Computed values

Crystal, Theory, Remark, Interface binding energy [meV/Å^2], van der Waals gap [angstrom], Dipole-induced potential step at the interface [eV]
MoSTe/WTeSe bilayer, r2SCAN+rVV10, -, 17.87, 3.725, -0.091
MoSTe/ZrS2 bilayer, r2SCAN+rVV10, "unreliable, as it has next to no gap", 16.48, 3.597, -0.576
HfNBr on GaSe, r2SCAN+rVV10, -, 13.0, 3.58, -0.0488
MoSeTe/MoSi2N4 bilayer, r2SCAN+rVV10, -, 18.98, 3.626, 0.128